Simulation summary

According to PBEsol+DMFT, NiSn$_2$ (Fm-3m) has an electronic heat capacity coefficient γ of 3.183 mJ/(mol K²). According to PBEsol+DMFT, Cu3Au-type PtNi$_3$ (+2% equibiaxial strain in (111), other strain components zero) has an electronic heat capacity coefficient γ of 43.68 mJ/(mol K²). According to r²SCAN, YCu$_2$Ge$_2$ (I4/mmm) has a vibrational entropy (50 K) of 17.5 J/(mol K), a vibrational entropy (100 K) of 59.5 J/(mol K), a vibrational entropy (200 K) of 127.5 J/(mol K), a vibrational entropy (298 K) of 173.5 J/(mol K), a vibrational entropy (600 K) of 258.5 J/(mol K) and a vibrational entropy (1000 K) of 321.5 J/(mol K). At the r²SCAN+rVV10 level, melt-quenched amorphous (TiO$_2$)$_{0.49}$(Nb$_2$O$_5$)$_{0.187}$(SiO$_2$)$_{0.219}$(Al$_2$O$_3$)$_{0.103}$ (remark: a learned potential made the glass) shows a vibrational entropy at 300 K of 2.03 k_B per atom and a zero-point energy of 81.2 meV/atom. According to PBEsol+DMFT, HfZr$_2$Ni$_4$Ge$_4$ (Immm) (uniaxial [100] strain of +1%) has an electronic heat capacity coefficient γ of 11.20 mJ/(mol K²). At the r²SCAN level, Sr$_4$Pd$_3$P (Pmm2) shows an energy above hull of 50 meV/atom, a cohesive energy of 3.63 eV/atom, a states at Fermi level of 0.39 per eV per atom, an unenhanced Sommerfeld coefficient of 7.44 mJ/(mol K²) and a density of 5.32 g/cm³. At the r²SCAN level, Ti6Ga2O (Fm-3m) shows an isochoric heat capacity (50 K) of 30.6 J/(mol K), an isochoric heat capacity (100 K) of 103.5 J/(mol K), an isochoric heat capacity (200 K) of 174.6 J/(mol K), an isochoric heat capacity (298 K) of 198.0 J/(mol K), an isochoric heat capacity (600 K) of 216.9 J/(mol K) and an isochoric heat capacity (1000 K) of 221.4 J/(mol K). According to r²SCAN, Mo3Mn (Cmmm) has an energy above hull of 72 meV/atom, a cohesive energy of 4.96 eV/atom, a states at Fermi level of 0.79 per eV per atom, an unenhanced Sommerfeld coefficient of 7.48 mJ/(mol K²) and a density of 9.41 g/cm³. According to r²SCAN, ZrPdCuAl (P-3m1) has an energy above hull of 28 meV/atom, a cohesive energy of 4.93 eV/atom, a states at Fermi level of 0.51 per eV per atom, an unenhanced Sommerfeld coefficient of 4.80 mJ/(mol K²) and a density of 7.37 g/cm³. At the r²SCAN level, ScCu$_3$Zn$_6$ (P2$_1$/c) shows an energy above hull of 56 meV/atom, a cohesive energy of 2.62 eV/atom, a states at Fermi level of 0.34 per eV per atom, an unenhanced Sommerfeld coefficient of 8.1 mJ/(mol K²) and a density of 7.26 g/cm³. According to r²SCAN, PdSn3 with Sb on 7 of 24 Sn sites (remark: it fails the test of stability) has a volume change on forming from the elements of -7.61 %, a heat of formation of -0.2427 eV/atom and an energy above competing phases of 0.0743 eV/atom. According to PBEsol+DMFT, Nb$_2$CuCS$_2$ (P3m1) (at 5 GPa) has an electronic heat capacity coefficient γ of 3.966 mJ/(mol K²).